Ag2GeTe2Se (space group Cmc21) was studied in LDA, where its unit cell volume (24 atoms) equals 668.9 Å³.